{"formula": "Ni₃CsS₄", "sg": "P6/mmm, no. 191", "case": "double counting: fixed, kelvin: 600", "xc": "PBEsol+DMFT at 600 K with a fixed double counting", "magnetic ions' share of the states at the poorer edge of the gap by DMFT, taken as 0 if there is no gap or a wide band sets it [%]": 0.00}
{"formula": "CsAuCl₄ (cesium tetrachloroaurate(III))", "sg": "C2/c, no. 15", "xc": "hybrid DFT (HSE06)", "calculated least direct gap [eV]": 3.08, "calculated band gap with spin-orbit coupling [eV]": 3.02, "calculated least direct gap with spin-orbit coupling [eV]": 3.07}
{"formula": "Sb₃Se₂", "sg": "R3̄m, no. 166", "case": "v_Sb[0] defect (3-fold site), Sb-rich case, periodic cell with 35 atoms", "xc": "HSE06+D3(BJ)", "remark": "doubtful: it includes the strain energy of another functional's geometry", "formation energy [eV]": 0.74}
{"formula": "ordered Hf₀.₁₂₅Zr₀.₈₇₅O₂", "sg": "I4̄m2, no. 119", "xc": "DFT (r2SCAN)", "formation energy [eV per atom]": -3.72}
{"formula": "VP₂O₇", "sg": "C2/c, no. 15", "xc": "r2SCAN+U", "mean phonon frequency (V) [cm-1]": 345, "mean phonon frequency (P) [cm-1]": 649, "mean phonon frequency (O) [cm-1]": 530}
{"formula": "Sn₂PtFeTa₂", "sg": "I4̄2d, no. 122", "xc": "r2SCAN with HSE06 band edges", "p type limit above valence band [eV]": 0.55, "n type limit below conduction band [eV]": 0.51}
{"formula": "Rh₂YGe₂", "sg": "I4/mmm, no. 139", "xc": "DFT (r2SCAN)", "mean Bader charge (Y) [e]": 1.77, "mean Bader charge (Rh) [e]": -0.70, "mean Bader charge (Ge) [e]": -0.18}
{"formula": "In₂Ca₃As₄", "sg": "Pnnm, no. 58", "case": "600 K", "xc": "r2SCAN+rVV10", "frequency below which heat is carried in 100 nm grains (50%) [cm-1]": 49, "frequency below which heat is carried in 100 nm grains (90%) [cm-1]": 170}